Calculated properties

formula	symmetry	theory	resistivity times mean free path, ρλ (mean over directions) [10⁻¹⁶ Ω m²]	resistivity times mean free path, ρλ (in the basal plane) [10⁻¹⁶ Ω m²]	resistivity times mean free path, ρλ (along c) [10⁻¹⁶ Ω m²]	Poisson's ratio (Hill average)	longitudinal speed of sound in a polycrystal [km/s]	transverse speed of sound in a polycrystal [km/s]
Sc2AgAl	P4/mmm	PBEsol	15.18	17.73	11.78	0.308	5.288	2.785